Simulation summary

* Sr$_{2}$CaWO$_{6}$ [I4/m], La$_{\mathrm{Ca}}$ defect: HSE06 (remark: further charges may be stable; The perfect crystal gains by a distortion that a defect or a carrier set off in another calculation, so it is probably unstable at 0 K, and these numbers are for the undistorted form) (2+/+) defect level above the top of the valence band 1.30 eV, (2+/+) defect level below the bottom of the conduction band 3.23 eV, (+/0) defect level above the top of the valence band 3.76 eV, (+/0) defect level below the bottom of the conduction band 0.77 eV
* BaSr2Ag6 [P6/mmm]: r2SCAN average Bader charge of Ba 1.25 e, average Bader charge of Sr 1.40 e, average Bader charge of Ag -0.68 e
* Mn$_{3}$ZnC [Pm-3m], +2.4% (110) biaxial strain, out-of-plane dimension fixed: r2SCAN magnetic moment per atom 2.03 μB/atom; vs observed: unstrained Mn3ZnC (perovskite, Pm-3m): saturation moment per atom = 0.6 μB
* KAgHfS$_{3}$ [P2$_{1}$/m]: r2SCAN elastic constant C$_{46}$ 6.0 GPa
* GdCOB [Cm]: LDA (remark: of the electrons alone, at long wavelengths) index of refraction (n) 1.83, double refraction 0.0327; vs observed: size of the birefringence = 0.033 (single crystal, at 1064 nm)
* manganochromite (manganese chromite), (100) surface plane, a half layer of Mn termination above 2 O: r²SCAN+U E$_{surf}$ 1.52 J m⁻²
* rock-salt lead selenide, strained +3.6% in shear between [001] and [110]: LDA lowest zone-center optical phonon frequency (negative if imaginary) 24.52 1/cm
* MgBe$_{5}$S$_{2}$Te$_{4}$ [P3m1]: r2SCAN cell volume per atom 21.4 A^3/atom
* Cr4Al13Si4 [F-43m]: r2SCAN first moment of the normalized chromium partial phonon density of states 286 1/cm, first moment of the normalized aluminum partial phonon density of states 247 1/cm, first moment of the normalized silicon partial phonon density of states 328 1/cm
* PbZnSe$_{2}$, ultrathin sheet, parallel-stacked bilayer, Se on top of Se: rev-vdW-DF2 N(E) within ~0.2 eV of E$_{F}$ 0.391 states/eV per atom, binding energy per unit area between the two layers 0.484 J m⁻²
* PtSnV$_{2}$Se$_{8}$ [C2/m], ultrathin sheet, layer number N = 1: rVV10 cleaving energy 0.48 J m⁻²
* wurtzite GaN [P63mc], Mn on Ga's site next to interstitial Be: HSE06 total spin moment for q = +3 3 μ_B, total spin moment for q = +2 4 μ_B, total spin moment for q = +1 5 μ_B
* CuF$_{2}$·2H$_{2}$O [C2/m]: HSE06 theoretical minimum direct energy gap 5.28 eV
* TaWS$_{3}$Te [P3m1]: GW (G₀W₀@PBE) theoretical E$_{g}$ 0.00 eV
* MgFe$_{2}$SbO$_{6}$ [P1]: r²SCAN+U Pugh's ductility index (B/G) 2.30, speed of longitudinal sound waves 7.10 km/s, shear-wave speed c$_{s}$ 3.73 km/s, average speed of sound 4.17 km/s, T$_{D}$ 561 K, minimum lattice thermal conductivity 1.7 W/m-K
* Ga7P2As2Sb3 [R3m]: MACE-MPA-0 (machine-learned potential) shear modulus (VRH average) 28.33 GPa, VRH Young's modulus 72.61 GPa, C11 96.42 GPa, C12 35.31 GPa, C13 30.19 GPa, C33 114.6 GPa
* dimanganese arsenide [P4/nmm]: r2SCAN average Bader volume of Mn 12.4 Å^3, average Bader volume of As 22.3 Å^3
* Ba3Se2S [P-3m1]: r²SCAN+rVV10 first moment of the normalized barium partial phonon density of states 88 1/cm, first moment of the normalized selenium partial phonon density of states 111 1/cm, first moment of the normalized sulfur partial phonon density of states 171 1/cm
* Mn$_{3}$Ni$_{2}$RhP$_{3}$ [Amm2], (010) surface plane, Mn termination above P: r2SCAN on-site magnetic moment μ of the outermost Mn atoms 3.87 μ_B
* CaPdAu [Imma]: r2SCAN absorption cross section per particle volume (C$_{abs}$/V) for a small sphere immersed in water, 400 to 700 nm 23 μm²/μm³, absorption cross section per particle volume (C$_{abs}$/V) for a small sphere immersed in water, 700 to 1350 nm 4.5 μm²/μm³
* SrCaSbF2 [I4mm]: r2SCAN spectral width of the indefinite-permittivity range 2.24 eV, absorptive part ε$_{2}$ of the interband dielectric function averaged from 800 to 2500 nm 0.05
* PuI$_{2}$Br [Immm]: HSE06 theoretical E$_{g}$ 2.38 eV
* InB3Sb4 [P-4m2]: PBEsol (remark: without LO-TO splitting) highest phonon wavenumber at q = 0 (without LO–TO splitting) 572 1/cm
* calcium hexaborate [P2$_{1}$/c]: r2SCAN (remark: without LO-TO splitting) highest phonon wavenumber at q = 0 (without LO–TO splitting) 1513 1/cm
* Fe2SiN3 [Cmc21], (310) surface: r2SCAN E$_{surf}$ 1.64 J m⁻²
* a-C$_{60}$B$_{40}$ (mass density 2.356 g cm⁻³): r²SCAN+rVV10 (remark: a learned potential made the glass) specific heat capacity in the harmonic approximation at 100 K 0.147 kJ/(kg K), specific heat capacity in the harmonic approximation at 150 K 0.329 kJ/(kg K), specific heat capacity in the harmonic approximation at 200 K 0.536 kJ/(kg K), specific heat capacity in the harmonic approximation at 250 K 0.740 kJ/(kg K), specific heat capacity in the harmonic approximation at 300 K 0.929 kJ/(kg K), specific heat capacity in the harmonic approximation at 400 K 1.24 kJ/(kg K)
* Sr2CoRuO6 [C2/m], at 300 K: r²SCAN+U lattice contribution to the thermal conductivity 4.3 W/m-K, phonon thermal conductivity of the isotopically pure crystal 4.3 W/m-K, polycrystalline lattice thermal conductivity (100 nm grain size) 3.6 W/m-K, phonon thermal diffusivity D$_{ph}$ 1.5 mm²/s, constant-volume heat capacity 2.81 MJ/(m³ K), heat-capacity-weighted mean anharmonic linewidth relative to frequency (%) 2.7
* BaVTeO$_{6}$ [P-31c]: HSE06 electronic part of the relative permittivity (ε$_{el}$) 3.64, index of refraction (n) 1.91, double refraction 0.244, normal-incidence reflectance below the band gap 0.097, electronic polarisability 15.0 Å³ per formula unit
* DyUSe$_{4}$ [C2/m]: r²SCAN+rVV10 total moment (4f moments not included) 0.00 μB per formula unit
* K2VO2(PO4) [P21/c]: r2SCAN elastic constant C$_{46}$ -2.9 GPa
* Ba$_{3}$(BO$_{3}$)P [P6$_{3}$/mmc], conduction electrons: HSE06+SOC S (900 K, doping 1e+18 cm⁻³) -721 μV K⁻¹, S (900 K, doping 1e+19 cm⁻³) -522 μV K⁻¹, S (900 K, doping 1e+20 cm⁻³) -327 μV K⁻¹, S (900 K, doping 1e+21 cm⁻³) -150 μV K⁻¹
* Ca$_{12}$Zn$_{6}$Sn [Im-3]: r2SCAN Zn 3d orbital occupancy per atom 10, normalized first moment of the occupied Zn 3d projected density of states about E$_{F}$ -7.39 eV, Sn 5s orbital occupancy per atom 1.8, normalized first moment of the occupied Sn 5s projected density of states about E$_{F}$ -7.08 eV, Sn 5p orbital occupancy per atom 4.5, normalized first moment of the occupied Sn 5p projected density of states about E$_{F}$ -1.72 eV